crystal  symmetry  functional  remark  result
iron gold antimonide (FeAu2Sb)  I4/mmm, no. 139  SevenNet-l3i5 (machine-learned potential)  not the ground state; doubtful: it relaxed to a cell whose proportions differ from the given one's by over 8%; without LO-TO splitting  ω_max(Γ) 150 1/cm
Ca2TiIr4Ge3  P-4m2  r2SCAN  -  abs. cross section per particle volume (small sphere in water, 400–700 nm) 13 μm²/μm³; abs. cross section per particle volume (small sphere in water, 700–1350 nm) 5.1 μm²/μm³
Ni-Sn compound NiSn2  Fm-3m, no. 225  r2SCAN  -  elastic stiffness constant C11 160 GPa; elastic stiffness constant C12 61.8 GPa; elastic stiffness constant C44 32.1 GPa
C22H12S  P2_1, no. 4  r²SCAN+rVV10  -  electron effective mass along the b axis 3.5 m0; electron effective mass along a 5.1 m0
lanthanum bismuth antimonide (La8Bi5Sb)  I-4, no. 82  r²SCAN+rVV10  -  magnetization M 0.34 μB per atom
Ti3NbN  C2/m  r2SCAN  -  Ti 3d PDOS per atom integrated over occupied states 2.7; occupied Ti 3d band centre relative to EF -1.65 eV; Nb 4d PDOS per atom integrated over occupied states 4.5; occupied Nb 4d band centre relative to EF -1.48 eV; N 2p PDOS per atom integrated over occupied states 4.2; occupied N 2p band centre relative to EF -5.18 eV
CoNi2  Immm  r2SCAN  -  square root of the a-axis mean-square displacement of Co at 298 K 0.065 Å; root mean square displacement (RMSD) of Co along the crystallographic b axis at 298 K 0.061 Å; rms thermal displacement of Co atoms parallel to c at 298 K 0.064 Å; square root of the a-axis mean-square displacement of Ni at 298 K 0.064 Å; root mean square displacement (RMSD) of Ni along the crystallographic b axis at 298 K 0.065 Å; rms thermal displacement of Ni atoms parallel to c at 298 K 0.063 Å
rubidium tin oxide (Rb4SnO4)  P-1, no. 2  r2SCAN  -  K0 34 GPa